Simulation summary

Within DFT (PBEsol), ZnSn₂Pb₃Te₆ in P4mm, no. 99 is found to have a unit cell volume (12 atoms) of 373.2 Å³ and a volume per atom of 31.10 Å³.

Within HSEsol, ordered Mg₀.₇₅Zn₀.₂₅Se in P-43m, no. 215 is found to have a cell volume (8 atoms) of 199.7 Å³.

Ni₁₁Ta₄₉Si₁₂ in P422, no. 89 was studied in DFT (r2SCAN), where its conventional cell volume (72 atoms) equals 1146 Å³ and its volume per atom equals 15.92 Å³.

anatase titanium dioxide in I4₁/amd, no. 141 was studied in DFT (PBE), where its cell volume V equals 140.7 Å³, its number of atoms in the cell equals 12 and its volume per atom equals 11.73 Å³.

BaHfN2 in P4/nmm was studied in hybrid DFT (HSE06), where its cell volume equals 143.0 Å³ and its number of formula units Z equals 2.

tetragonal germanium disulfide in I-42d, no. 122 was studied in DFT (PBEsol), where its unit-cell volume equals 280.3 Å³ and its number of atoms in the cell equals 12.

Within DFT (r2SCAN), Mn₂WB₂ in Amm2, no. 38 is found to have a unit cell volume of 101.5 Å³ and a number of formula units Z of 2.

Within DFT (PBE), Sn₂In₃Y₄Ba in P4/mmm, no. 123 is found to have a volume of the conventional unit cell (Z = 1) of 287.6 Å³ and a volume per atom of 28.76 Å³.